CaAl2Ge2O8 [P-3], conduction-band electrons | HSE06+SOC | S (900 K, doping 1e+18 cm⁻³) -532 μV K⁻¹ | S (900 K, doping 1e+19 cm⁻³) -335 μV K⁻¹ | S (900 K, doping 1e+20 cm⁻³) -154 μV K⁻¹
Pt3SnSb5 [P2/m] | r2SCAN meta-GGA | Pt 5d contribution to N(EF) in states per eV per Pt atom 0.076 | Sn 5s contribution to N(EF) in states per eV per Sn atom 0.020 | Sn 5p contribution to N(EF) in states per eV per Sn atom 0.22 | Sb 5s contribution to N(EF) in states per eV per Sb atom 0.024 | Sb 5p contribution to N(EF) in states per eV per Sb atom 0.25
Ca2Co3Ir2B4 [Fmmm] | r2SCAN meta-GGA | imaginary dielectric function ε2 (interband only) at 3 eV 11 | imaginary dielectric function ε2 (interband only) at 5 eV 7.0
Zr2Mn3Ni4 [C2/m] | r2SCAN meta-GGA | V/N 14 Å³/atom
Sm(SeO3)Cl [Pnma], Ce on Sm's site, in equilibrium with the phases into which the crystal would decompose | r²SCAN with HSE06 band edges | ΔHf (EF = E_VBM + Eg/2) 0.73 eV
NiTe5 [Cmmm] | r²SCAN+rVV10 | magnetic moment 0.0 μ_B/atom
Re/AlGaN2(0001) Schottky contact | r2SCAN meta-GGA | energy per unit interface area 2.12 J/m^2
ScMgPt2 [Fm-3m] | r2SCAN meta-GGA | unscreened Drude plasma frequency ħω_p 7.56 eV | energy of the lowest-lying plasmon 11.65 eV | plasmonic FOM (−Re ε/Im ε) at 633 nm 2.3 | solar absorptance of an opaque sample 25 % | VLT (10 nm film) 56 % | mean ε2 over 800–2500 nm (interband only, no Drude term) 16
TiS (titanium monosulfide) [P-6m2] | r²SCAN+SOC (remark: The undoped crystal's own electrons and holes change the coefficient by 10 μV/K or more up to 10²⁰ per cm³ at 300 K, up to 10²¹ at 600 K and up to 10²¹ at 900 K, and the second set's often at heavier doping and lower temperature too. Those values hang on the overlap, and on giving electrons and holes the same relaxation time. r2SCAN can close a real gap. HSE06 gives these bands no gap) | electrical conductivity per relaxation time σ/τ of the undoped material at 300 K 35 ×10¹⁸ per Ω m s | electrical conductivity per relaxation time σ/τ of the undoped material at 600 K 39 ×10¹⁸ per Ω m s | electrical conductivity per relaxation time σ/τ of the undoped material at 900 K 45 ×10¹⁸ per Ω m s
MgPdAgGe [F-43m] | r2SCAN meta-GGA | average Bader volume per Mg atom 5.6 Å³ | average Bader volume per Pd atom 21.6 Å³ | average Bader volume per Ag atom 19.7 Å³ | average Bader volume per Ge atom 18.1 Å³
BaSrCu4Si2 [P-6m2] | r2SCAN meta-GGA | compression modulus 67 GPa
Zr3Fe8Sn [R3m] | HSE06 hybrid DFT | computed VBM–CBM gap 0.0 eV
Cs2IrO2F4 [C2/m] | r2SCAN meta-GGA | V/N 19 Å³/atom
YAg4In [Cmmm] | GGA-PBEsol | V/N 20 Å³/atom
M-type yttrium tantalate, at 3 GPa | GGA-PBEsol | frequency of the lowest Γ-point optical mode (negative values denote imaginary frequencies) 118.6 1/cm
In6O8(O2) [P21/c] | r2SCAN meta-GGA | V/N 13 Å³/atom